Calculated properties

- RaMgF4 in Cmc2_1, #36: DFT-r2SCAN hole mass (along a) 5.0 m_e, hole mass (along c) 5.0 m_e, hole mass (along b) 8.3 m_e